According to r2SCAN+rVV10, calcite-type calcium carbonate (10−14) covered by iridium(111) has an interfacial spacing d of 2.32 Å.
According to r2SCAN+rVV10, rock salt-type sodium fluoride (110) covered by ruthenium(0001) has an interfacial spacing d of 2.46 Å.
At the r2SCAN+rVV10 level, MnP-type nickel monosilicide (011) covered by vanadium(110) shows an interfacial spacing d of 1.77 Å.
According to r2SCAN+rVV10, sinoite-type disilicon dinitride oxide (010) covered by bismuth(0001) has an interfacial spacing d of 2.21 Å.
According to r2SCAN+rVV10, Ti-terminated tetragonal perovskite-type lead titanate (100) covered by thallium(0001) has an interfacial spacing d of 2.71 Å.
According to r2SCAN+rVV10, Pb(001) on YVO4(100) (zircon structure) has an interfacial spacing d of 2.30 Å.
According to r2SCAN+rVV10, Pd(111) on TiSi2(001) (C54 structure) has an interfacial spacing d of 2.10 Å.
At the r2SCAN+rVV10 level, bixbyite-type scandium oxide (110) covered by AgMg(110) shows an interfacial spacing d of 2.13 Å.
At the r2SCAN+rVV10 level, spinel-type zinc gallate (001) covered by aluminum(111) shows an interfacial spacing d of 1.58 Å.
According to r2SCAN+rVV10, Al-terminated 211 MAX-type vanadium aluminum carbide (0001) covered by scandium(0001) has an interfacial spacing d of 2.44 Å.
According to r2SCAN+rVV10, Pd(111) on Ga2O3(100) (β-gallia structure) has an interfacial spacing d of 2.34 Å.
According to r2SCAN+rVV10, Sr-terminated orthorhombic perovskite-type strontium hafnate (101) covered by palladium(001) has an interfacial spacing d of 2.34 Å.
According to r2SCAN+rVV10, Tl(0001) on YVO4(100) (zircon structure) has an interfacial spacing d of 2.45 Å.
At the r2SCAN+rVV10 level, hafnium oxide (001) (baddeleyite type) covered by niobium(110) shows an interfacial spacing d of 1.47 Å.
According to r2SCAN+rVV10, lithium niobate-type lithium tantalate (11−20) covered by niobium(110) has an interfacial spacing d of 1.19 Å.
According to r2SCAN+rVV10, Rh(111) on ZnO(11−20) (wurtzite structure) has an interfacial spacing d of 2.08 Å.
At the r2SCAN+rVV10 level, Sr-terminated orthorhombic perovskite-type strontium stannate (010) covered by copper(111) shows an interfacial spacing d of 2.42 Å.
At the r2SCAN+rVV10 level, orthorhombic perovskite-type lanthanum gallate (010) covered by copper(111) shows an interfacial spacing d of 1.58 Å.
According to r2SCAN+rVV10, Ag(111) on ZrO2(001) (baddeleyite structure) has an interfacial spacing d of 2.11 Å.
According to r2SCAN+rVV10, aluminium diboride-type magnesium diboride (10−11) covered by cobalt(0001) has an interfacial spacing d of 1.63 Å.
At the r2SCAN+rVV10 level, zirconia(100) (polar orthorhombic hafnia type) covered by iridium(111) shows an interfacial spacing d of 1.93 Å.
At the r2SCAN+rVV10 level, Re(0001) on Ga2O3(0001) (corundum structure) shows an interfacial spacing d of 2.15 Å.
According to r2SCAN+rVV10, Pt(001) on MgGa2O4(001) (spinel structure) has an interfacial spacing d of 2.19 Å.
At the r2SCAN+rVV10 level, lithium niobate-type lithium tantalate (11−20) covered by tin(100) shows an interfacial spacing d of 2.16 Å.
At the r2SCAN+rVV10 level, Ca-terminated orthorhombic perovskite-type calcium zirconate (010) covered by zirconium(0001) shows an interfacial spacing d of 2.42 Å.
At the r2SCAN+rVV10 level, Tl(0001) on TaN(110) (rock salt structure) shows an interfacial spacing d of 2.42 Å.
At the r2SCAN+rVV10 level, hafnium oxide (101) (tetragonal zirconia type) covered by thallium(0001) shows an interfacial spacing d of 2.64 Å.